Simulation summary

| Compound | Functional | Result |
|---|---|---|
| Im-3 IrAs3(110) on P-4m2 AlInAs2(100) [zincblende (110)] | r2SCAN+rVV10 | work of separation (WoS) 1.65 J m⁻²; shortest film–substrate distance 2.42 Å; interface dipole Δ -0.34 eV |
| CrB-type NiB(010)/rhombohedral LiPb(011̄2) interface, fit 2 | r2SCAN+rVV10 | work of separation (WoS) 1.80 J m⁻²; shortest film–substrate distance 2.40 Å; V_CPD 1.32 eV |
| cubic SrS(100)/cubic SrSe(100) interface | r2SCAN+rVV10 | work of separation (WoS) 1.10 J m⁻²; shortest film–substrate distance 3.01 Å; interface dipole Δ -0.371 eV |
| tetragonal Nd₂O₂Te(101)/hexagonal MoTe₂(0001) interface | r2SCAN+rVV10 | work of separation (WoS) 0.460 J m⁻²; shortest film–substrate distance 3.41 Å; interface dipole Δ -1.06 eV |